DFT results

Compound	Space group	Method	Remark	Result
3R-zirconium dichloride	-	B3LYP	it relaxed far from the starting structure	volume of the unit cell (hexagonal axes) 300.3 Å³; number of atoms in the cell 9
SrTaO₃	I4/mcm	r2SCAN	-	cell volume 261.4 Å³; number of atoms in the cell 20
SnSi₂O₆	C222	PBE	-	cell volume 299.9 Å³; number of formula units Z 2; volume per atom 16.66 Å³
La₂IrGe₂	C2/m	r2SCAN	-	unit-cell volume 486.4 Å³; number of formula units Z 4
NiPdGe₂	Pmn2₁	MACE-MPA-0 (machine-learned potential)	-	cell volume V 121.2 Å³; number of formula units Z 2
Hf₃O	R3̄c	r2SCAN	-	volume of the conventional unit cell (hexagonal axes) 411.4 Å³; number of formula units Z 6
Pb₃CdTe₄	R3̄m	GFN1-xTB (tight binding)	-	unit cell volume (hexagonal axes) 715.3 Å³; number of atoms in the cell 24
Pt₂Al	Pnma	r2SCAN+rVV10	-	unit cell volume (12 atoms) 173.4 Å³
WPtSe₂Te₂	P3̄m1	vdW-DF-C09	-	cell volume V 139.9 Å³; number of atoms in the cell 6
L12 CuPt₃	Pm3̄m	MEAM (force field)	-	unit cell volume 57.50 Å³; number of formula units Z 1
Zr₂Ni	I4/mcm	LDA	-	unit-cell volume (12 atoms) 206.4 Å³; volume per atom 17.20 Å³
LiLaGe₂	Pnma	r2SCAN	-	volume of the unit cell 346.3 Å³; number of formula units Z 4
Ag7Bi8As9	P21/m	r2SCAN+rVV10	-	conventional cell volume (Z = 2) 1170 Å³
TiMn₃Au₈	Immm	r2SCAN	-	unit-cell volume 403.8 Å³; number of formula units Z 2
monoclinic gallium oxide	-	PBE	-	unit-cell volume (Z = 4) 220.1 Å³; volume per atom 11.00 Å³
Sr₂CdPbTe₄	P2/m	PBEsol	-	conventional cell volume (8 atoms) 266.7 Å³